1. Ca4TiSiO8 [Cmmm]: SevenNet-0 (machine-learned potential) unit cell volume 328.0 Å³, number of formula units Z 2
2. hexagonal Ti₂GaN [#194]: PBE0 unit cell volume (Z = 2) 101.8 Å³